First-principles data

* FeNa₂O₄V in C2, no. 5: PBE+U (remark: another spin order may be lower) total magnetic moment per formula unit 7.00 μB
* Co₂SbY₆ in Immm, no. 71: r2SCAN meta-GGA net magnetic moment 0.00 μB/formula unit